r2SCAN+rVV10 gives a cubic Xe (100)/cubic CsF (100) stack a work of separation W<sub>sep</sub> of 0.139 J/m^2, a shortest nearest-neighbor distance across the interface of 3.84 Å and an interfacial dipole energy of 0.119 eV.
r2SCAN gives V<sub>3</sub>MnGa [C2/m] a mean Bader atomic volume of vanadium of 12.4 Å^3, a mean Bader atomic volume of manganese of 14.5 Å^3 and a mean Bader atomic volume of gallium of 16.8 Å^3.
r2SCAN predicts that Fe<sub>14</sub>CoNi [Cmmm] has a net spin moment of 2.50 Bohr magnetons per atom.
optPBE-vdW gives Ni<sub>2</sub>Cu<sub>5</sub> [R-3m] a net spin moment of 0.12 Bohr magnetons per atom.
r2SCAN predicts that SrAu<sub>2</sub>SnS<sub>4</sub> [I222] has a θ<sub>D</sub> from elastic constants of 119.3 K.
r2SCAN gives SnHgCs₂Te₄ [I-42m, #121] a ρ<sub>calc</sub> of 5.60 g/cm³, a formation energy ΔE<sub>cp</sub> relative to the most competing phases of -10 meV/atom and an E<sub>coh</sub> of 2.49 eV atom⁻¹.
r2SCAN with HSE06 band edges gives a F-for-S substitution (F<sub>S</sub>) in Cu<sub>2</sub>CdSnSe<sub>3</sub>S [Cm] a (+1/0) donor level above the valence band of 0.73 eV and a (+1/0) donor level below the conduction band of 0.01 eV.
r2SCAN predicts that Ga<sub>2</sub>GeS [I-42d] has an EPC constant λ at a p-type doping level of 0.1 holes/atom (r2SCAN) of 1.41, a r2SCAN ω<sub>ln</sub> for hole doping of 0.1 per atom of 12.6 meV, a T<sub>c</sub> (anisotropic, r2SCAN, 0.1 holes/atom) of 16.8 K and a superconducting T<sub>c</sub> at 0.1 holes/atom (r2SCAN) of 17.1 K.
r2SCAN predicts that Ce3Ru4Ge13 [P42mc] has a number of 5d electrons per cerium atom in filled states of 2.4, a centre of gravity of the occupied Ce 5d states with respect to the Fermi energy of -3.12 eV, a number of 4f electrons per cerium atom in filled states of 1.1, a centre of gravity of the occupied Ce 4f states with respect to the Fermi energy of -0.55 eV, a number of 4d electrons per ruthenium atom in filled states of 7.4 and a centre of gravity of the occupied Ru 4d states with respect to the Fermi energy of -2.44 eV.
r2SCAN gives Pd<sub>6</sub>Zn<sub>2</sub>B [Fm-3m] a mean Bader atomic volume of palladium of 16.1 Å^3, a mean Bader atomic volume of zinc of 12.2 Å^3 and a mean Bader atomic volume of boron of 5.3 Å^3.
PBEsol predicts that K<sub>4</sub>InTi<sub>4</sub>SbTe<sub>8</sub> [P3m1] (remark: the magnetic order is undecided) has a net spin moment of 0.22 Bohr magnetons per atom.
r2SCAN+rVV10 shifted to the HSE06 gap predicts that K<sub>4</sub>Re<sub>2</sub>OCl<sub>10</sub> [I4/mmm] has a computed absorption onset relative to the band gap of 0.57 eV, an absorption threshold for vertical transitions at α = 10 μm⁻¹ of 3.24 eV, a coefficient of direct absorption for 589 nm light of 0.00 per μm and an ideal solar cell efficiency η (thickness L = 0.5 μm, direct absorption) of 2.6 %.
r2SCAN gives CaGe<sub>2</sub>F<sub>6</sub> [C2/c] a Frohlich constant for electrons of 9.50, a hole Fröhlich coupling constant of 10.4 and an effective longitudinal optical phonon frequency of 33 meV.
r2SCAN+rVV10 gives Cs2Sc2ZrSe6 [C2/m] a size of the Sc NMR quadrupolar coupling C<sub>Q</sub> of 1.15 MHz, a Sc NQR frequency ν<sub>NQR</sub> (highest line) of 0.247 MHz, a main component V<sub>zz</sub> of the EFG tensor at Zr of -0.35 ×10²¹ V/m², a η of the EFG at Zr of 0.17, a size of the Zr NMR quadrupolar coupling C<sub>Q</sub> of 1.47 MHz and a Zr NQR frequency ν<sub>NQR</sub> (highest line) of 0.440 MHz.
HSE06 gives Na<sub>3</sub>SbS<sub>4</sub> [P-43m] a c<sub>44</sub> of 8.80 GPa, a Poisson's ratio (Voigt–Reuss–Hill average) of 0.357, a polycrystalline longitudinal sound velocity of 3.858 km/s, a transverse elastic wave velocity in the polycrystal of 1.818 km/s and a θ<sub>D</sub> from elastic constants of 198.6 K.
r2SCAN+rVV10 predicts that Sr2Sc2Bi2P [I4/mmm] has a Sr 4d contribution to N(E<sub>F</sub>) in states per eV per Sr atom of 0.56, a Sc 3d contribution to N(E<sub>F</sub>) in states per eV per Sc atom of 1.57, a Bi 6s contribution to N(E<sub>F</sub>) in states per eV per Bi atom of 0.013, a Bi 6p contribution to N(E<sub>F</sub>) in states per eV per Bi atom of 0.064 and a P 3p contribution to N(E<sub>F</sub>) in states per eV per P atom of 0.077.
r2SCAN+rVV10 predicts that Cs<sub>15</sub>RbTa<sub>8</sub>I<sub>48</sub> [F-43m] has a largest atomic magnetic moment of 0.69 μB, a spontaneous magnetization of 0.03 T and a ferromagnetic stabilization energy relative to the lowest competing magnetic order of 3 meV per magnetic atom.
r2SCAN predicts that Ba<sub>8</sub>Hf<sub>3</sub>Sb<sub>4</sub>O<sub>24</sub> [I4/mmm] has a G-modulus of 89.0 GPa, an E-modulus of 220 GPa, a Poisson's ratio ν of 0.24, a ρ<sub>calc</sub> of 7.34 g/cm³, a bulk modulus of 141 GPa and a universal anisotropy index A^U of 0.00.
PBEsol predicts that Ta<sub>2</sub>WAl<sub>3</sub> [R-3m] (using the Hf<sub>2</sub>WAl<sub>3</sub> cell parameters) has a ρλ along the c-axis of 13.65 10⁻¹⁶ Ω m².
r2SCAN predicts that CaPd<sub>2</sub>Ag<sub>10</sub> [Fmmm] has a Ca 3d contribution to N(E<sub>F</sub>) in states per eV per Ca atom of 0.32, a Pd 4d contribution to N(E<sub>F</sub>) in states per eV per Pd atom of 0.27 and an Ag 4d contribution to N(E<sub>F</sub>) in states per eV per Ag atom of 0.043.
PBEsol gives a (100) slab of Y<sub>2</sub>CuSe [Cmcm] (3.9 Å slab) a density of states within about 0.2 eV of the Fermi energy of 1.072 states/eV per atom.
AM05 predicts that CdGaAlSeS<sub>2</sub>Te [P1] has a volume per atom of 26.0 Å^3/atom.
r2SCAN+rVV10 predicts that a tetragonal Zr<sub>5</sub>Te<sub>4</sub> (110)/tetragonal TaP (001) stack, lattice match 2 has a shortest nearest-neighbor distance across the interface of 2.67 Å and a contact potential V<sub>c</sub> of -1.07 eV.
r2SCAN predicts that Sc<sub>3</sub>PN [Cmcm] has a bulk modulus B<sub>0</sub> of 123 GPa.
HSE06 with r2SCAN's spin-orbit shift gives a vertical In2Se3-tet/ZnPS<sub>3</sub> heterostructure of monolayers a computed energy gap of ZnPS<sub>3</sub> of 3.430 eV and a computed energy gap of In<sub>2</sub>Se<sub>3</sub>-tet of 1.504 eV.
r2SCAN+rVV10 predicts that trirutile CuTa<sub>2</sub>O<sub>6</sub> has a maximum local spin moment of 0.693 μB.
r2SCAN predicts that Pd<sub>3</sub>BiTe [P2/m] has a lightness (L*) of 78, a CIE 1976 a* coordinate of 0.00, a b* of 4 and a C* of 4.
r2SCAN predicts that Fe4Ni5 [P4/mmm] has a ρ<sub>calc</sub> of 8.57 g/cm³, a formation energy ΔE<sub>cp</sub> relative to the most competing phases of 0 meV/atom, an E<sub>coh</sub> of 4.77 eV atom⁻¹ and a density of states at the Fermi level of 0.50 per eV per atom.
r2SCAN gives UCo<sub>4</sub>B<sub>4</sub> [P4<sub>2</sub>/nmc] a main component V<sub>zz</sub> of the EFG tensor at Co of -2.14 ×10²¹ V/m², a η of the EFG at Co of 0.49, a size of the Co NMR quadrupolar coupling C<sub>Q</sub> of 21.7 MHz, a Co NQR frequency ν<sub>NQR</sub> (highest line) of 4.54 MHz, a main component V<sub>zz</sub> of the EFG tensor at B of -0.75 ×10²¹ V/m² and a η of the EFG at B of 0.15.
HSE06 gives Cs<sub>2</sub>MoOF<sub>5</sub> [I4mm] (biaxial ε<sub>∥</sub> = -1.2%, (001) plane) a net spin moment of 0.11 Bohr magnetons per atom.
PBEsol gives Au<sub>2</sub>InBS<sub>4</sub> [I-4] a lowest optical phonon frequency at Γ (imaginary shown as negative) of -31.67 1/cm.
r2SCAN+rVV10 gives Hg<sub>2</sub>Cd<sub>2</sub>ZnSe<sub>5</sub> [I-4m2] a bulk modulus B<sub>0</sub> of 55 GPa.